DFT results

tetragonal Co₂CuPdPt₄ (space group P4mm, #99) | r2SCAN | density of states at the Fermi level 0.85 per eV per atom
Y3Zn4Sn4 (space group Immm) | r2SCAN | density of states at the Fermi level 0.29 per eV per atom
SrAgSF (space group P4/nmm) | r2SCAN shifted to the HSE06 gap | refractive index for 589 nm light polarised normal to the c axis 2.35 | refractive index at 589 nm for light polarized along c 2.30
orthorhombic GeNiRh₂ (space group Fmmm, #69) | r2SCAN | density of states at the Fermi level 0.76 per eV per atom
trigonal Al₃Ga₂InP₆ (space group P3m1, #156) | PET-OMat-S (machine-learned potential) | bulk modulus K 75 GPa
MgVCrCuZnSn (space group P1) | r2SCAN | ρ 6.31 g/cm³ | ΔE vs. competing phases 198 meV/atom | cohesive energy of the solid 3.04 eV per atom | N(E_F) 0.31 per eV per atom
orthorhombic Co₂Ni₂Ta₇Zr (space group Cmm2, #35) | MACE-MPA-0 (machine-learned potential) | transverse elastic wave velocity in the polycrystal 2.113 km s⁻¹ | Debye temperature from elastic constants 281.6 K
monoclinic Ag₂CoLa₆ (space group P2₁/c, #14) | r2SCAN | maximum ρλ over the transport axes 37.1 ×10⁻¹⁶ Ω m²